With MACE-MPA-0 (machine-learned potential), we obtain for half-Heusler ScAuSn (space group F-43m) a volume of the conventional unit cell of 278.8 Å³ and a number of formula units Z of 4.

With GFN1-xTB (tight binding), we obtain for Ga4PAs2Sb (space group R3m) a cell volume (hexagonal axes) of 596.2 Å³, a number of formula units Z of 3 and a volume per atom of 24.84 Å³.

Calculations on SrBaF4 (space group P4/mmm) with DFT (PBE) yield a unit-cell volume of 112.2 Å³ and a number of formula units Z of 1.

With DFT (PBEsol), we obtain for ZrRuAg2 (space group P4/mmm, no. 123) a conventional cell volume (Z = 1) of 65.80 Å³.

With r2SCAN meta-GGA, we obtain for MnCoGe (space group P63/mmc, no. 194) (remark: doubtful) a conventional cell volume of 76.41 Å³ and a number of formula units Z of 2.

Calculations on Li2MgZnAs2 (space group P-4m2, no. 115) with DFT-LDA yield a unit cell volume of 105.3 Å³ and a number of formula units Z of 1.

Calculations on CuInW2O8 (space group C2/c, no. 15) with DFT (PBEsol) yield a cell volume V of 552.7 Å³, a number of formula units Z of 4 and a volume per atom of 11.51 Å³.

With r2SCAN meta-GGA, we obtain for MnPd3O8 (space group R-3m, no. 166) a conventional cell volume (hexagonal axes, Z = 3) of 448.9 Å³.

With r2SCAN meta-GGA, we obtain for K2NaFeF6 (space group Fm-3m) a volume of the unit cell of 569.2 Å³, a number of atoms in the cell of 40 and a volume per atom of 14.23 Å³.

Calculations on SrPd (space group Cmcm, no. 63) with r2SCAN meta-GGA yield a conventional cell volume of 217.1 Å³ and a number of atoms in the cell of 8.

With HSE06+D3, we obtain for Ga2Te11(NH2)2 (space group P1, no. 1) a unit-cell volume of 455.1 Å³ and a number of atoms in the cell of 19.

Calculations on marcasite-type ruthenium diarsenide with HSE06 hybrid DFT yield a unit cell volume (Z = 2) of 99.12 Å³ and a volume per atom of 16.52 Å³.

With DFT (PBEsol), we obtain for ordered CdS0.2Se0.8 (space group Immm, no. 71) a unit cell volume of 436.9 Å³ and a number of atoms in the cell of 20.

With r2SCAN+D4, we obtain for LuHS (space group P63/mmc, no. 194) a unit cell volume of 83.64 Å³ and a number of atoms in the cell of 6.

Calculations on TlNbOBr4 (space group C2, no. 5) with r2SCAN+rVV10 yield a cell volume V (Z = 2) of 378.4 Å³ and a volume per atom of 27.03 Å³.

With r2SCAN meta-GGA, we obtain for Cd2Zn3S4Se (space group R3m, no. 160) a unit cell volume (hexagonal axes) of 674.0 Å³, a number of formula units Z of 3 and a volume per atom of 22.47 Å³.

With OFR2, we obtain for InAsS2 (space group R-3m, no. 166) a conventional cell volume (hexagonal axes) of 276.4 Å³, a number of atoms in the cell of 12 and a volume per atom of 23.03 Å³.

With r2SCAN+rVV10, we obtain for Rb2CuTaSe4 (space group Fddd, no. 70) a volume of the unit cell (Z = 8) of 1937 Å³.

Calculations on Ag2PbSiTe4 (space group I-42m) with HSE06 hybrid DFT yield a unit cell volume (16 atoms) of 542.6 Å³ and a volume per atom of 33.92 Å³.

Calculations on scheelite-type yttrium tantalate with r2SCAN meta-GGA yield a volume of the conventional unit cell of 296.8 Å³ and a number of formula units Z of 4.

With r2SCAN meta-GGA, we obtain for Ag3BiMg2O6 (space group R-3c, no. 167) a conventional cell volume (hexagonal axes) of 974.9 Å³ and a number of formula units Z of 6.

Calculations on Ge3Sn (space group R3m) with DFT (PBEsol) yield a volume of the unit cell (hexagonal axes) of 308.8 Å³ and a number of formula units Z of 3.

With r2SCAN+rVV10, we obtain for Cd4Te2SeS (space group I-42m) a cell volume V of 487.2 Å³ and a number of formula units Z of 2.

Calculations on Ti3Pt7 (space group C2/m, no. 12) with r2SCAN meta-GGA yield a unit cell volume of 303.2 Å³, a number of atoms in the cell of 20 and a volume per atom of 15.16 Å³.

With PET-OMat-S (machine-learned potential), we obtain for La4Pt3Au (space group Pmm2, no. 25) a unit cell volume of 209.1 Å³ and a number of formula units Z of 1.

Calculations on BaNi2P2 (space group I4/mmm, no. 139) with r2SCAN meta-GGA yield a conventional cell volume (10 atoms) of 183.5 Å³.

Calculations on UIrGe2 (space group Immm, no. 71) with DFT (PBE) yield a conventional cell volume (Z = 8) of 613.8 Å³ and a volume per atom of 19.18 Å³.

Calculations on Ag3ZnIn3 (space group P63/mmc) with PET-OMAD-S (machine-learned potential) yield a conventional cell volume of 275.5 Å³ and a number of formula units Z of 2.

Calculations on niobium(V) oxide (space group I4/mmm, no. 139) with DFT (PBE) yield a conventional cell volume of 270.7 Å³ and a number of formula units Z of 2.

With PBE+D3(BJ), we obtain for Zn2SbBr (space group P3m1, no. 156) a unit cell volume of 115.1 Å³, a number of formula units Z of 1 and a volume per atom of 28.78 Å³.

Calculations on Cr5Al2C3 (space group R-3m, no. 166) with r2SCAN meta-GGA yield a cell volume (hexagonal axes) of 334.1 Å³, a number of atoms in the cell of 30 and a volume per atom of 11.14 Å³.

With HISS, we obtain for Mg2La2Ag2Si3Ge (space group C2, no. 5) a conventional cell volume of 411.8 Å³ and a number of formula units Z of 2.